Formula & Space group & Method & Result \\
\hline
Heusler Ru2HfSn & Fm-3m & r2SCAN & unit cell volume (16 atoms) 262.0 Å³ \\
tetragonal Au$_2$SrTe$_2$ & I4/mmm, No. 139 & LDA & unit cell volume 254.3 Å³; number of formula units Z 2 \\
CaPt(CN)2 & P-3m1 & r2SCAN & unit cell volume (6 atoms) 74.58 Å³ \\
monoclinic Al$_2$GaTe$_3$ & C2/m, No. 12 & SevenNet-0+D3(BJ) (machine-learned potential) & unit cell volume (24 atoms) 717.2 Å³ \\